Computed values

formula  space group  case  theory  remark  result
Sc2AuGa  No. 123  -  r2SCAN meta-GGA  -  Ga 4p orbital occupancy per atom 2.7; band center ε_4p − EF of occupied Ga states -2.55 eV
C4H8N10O6  P-1  -  r2SCAN+rVV10 shifted to the HSE06 gap  -  optical absorption edge at 1 μm⁻¹ (direct transitions only) 3.35 eV; calculated onset energy in excess of the band gap Eg 0.11 eV; optical absorption edge at 10 μm⁻¹ (direct transitions only) 3.65 eV; 589 nm absorption coefficient due to k-conserving transitions 0.00 per μm; ideal PCE at 0.5 μm absorber thickness (direct transitions only) 1.7 %
rock-salt HoN  -  -  HSE06 hybrid DFT  -  intrinsic thermopower at 600 K with a scattering rate proportional to the density of states -575 uV/K; intrinsic thermopower at 900 K with a scattering rate proportional to the density of states -410 uV/K
ZnInGaO4  No. 160  substitutional Sr on the In site, in the growth limit that most favours this defect  r2SCAN with HSE06 band edges  further charges may be stable  E_f(q = +1, EF = E_VBM) 3.58 eV; E_f(q = 0, EF = E_VBM) 2.73 eV; E_f(q = -1, EF = E_VBM) 3.42 eV
Ti4V9  R-3m  -  r2SCAN meta-GGA  -  average atomic basin volume of titanium from Bader analysis 12.3 Å3; average atomic basin volume of vanadium from Bader analysis 16.0 Å3
Y2Pt6Ge  P-3m1  -  r2SCAN meta-GGA  -  real part of the dielectric function at 633 nm 2.4; imaginary part of the relative permittivity at 633 nm 22
NH4CH2O2N  Ibam  -  r2SCAN+rVV10  -  average atomic basin volume of carbon from Bader analysis 3.8 Å3; average atomic basin volume of hydrogen from Bader analysis 2.5 Å3; average atomic basin volume of oxygen from Bader analysis 16.1 Å3; average atomic basin volume of nitrogen from Bader analysis 16.1 Å3
GdGeSbO6  No. 149  121Sb Mössbauer spectrum  r2SCAN meta-GGA  -  δ(Sb) relative to InSb 8.13 mm/s; eQV_zz(Sb) -1.91 mm/s; principal EFG component Vzz at the Sb site 4.36 ×10²¹ V/m²; asymmetry parameter of the electric field gradient at Sb 0.00
As2O5  P212121  N on O's site, site 4a at 0.21 0.22 0.25  r2SCAN with HSE06 band edges  -  zero-phonon line for hole capture in charge state -1 2.41 eV; dFC (hole capture, initial charge state -1) 1.06 eV; ⟨ħω⟩ (h⁺ capture, initial q = -1) 69 meV; lower limit of the Huang-Rhys parameter for hole capture at q = -1 15.3; classical nonradiative hole-trapping barrier (defect charge -1 before capture) 0.43 eV; emission peak energy for radiative hole capture in charge state -1 1.35 eV
AlPSe  No. 12  T = 600 K  r2SCAN+rVV10  -  median group velocity vg of the heat carriers in the most thermally resistive direction 1.2 km s⁻¹; median relaxation time τ of the heat carriers in the most thermally resistive direction 14 ps
Ce2ONSe  No. 156  -  r2SCAN meta-GGA  -  electronic DOS at the Fermi energy 0.99 per eV per atom
Sc2Ru2Al  No. 71  +1.6% (001) biaxial strain, out-of-plane dimension fixed  DFT (PBEsol)  -  lowest zone-centre optic mode frequency (negative when imaginary) 108.6 cm-1
BiAlB2O6  No. 5  under +3.38% shear between [100] and [010]  DFT (PBEsol)  -  CBM effective mass 0.86 m₀
Lu3Cu4Si4  No. 71  (100) surface plane, terminated by Lu3Cu4Si4 over Lu3Cu4Si4  r2SCAN meta-GGA  -  surface energy per unit area 1.91 J m⁻²
Sb4Se3S3  P21/m  neutral Se vacancy, site 2e at 0.44 0.25 0.37, Se-rich  r2SCAN+rVV10  -  unrelaxed E_form 2.03 eV; change in total magnetization 0.0 μB
CaAu3AlSn  No. 15  -  r2SCAN meta-GGA  -  calculated VBM–CBM gap 0.00 eV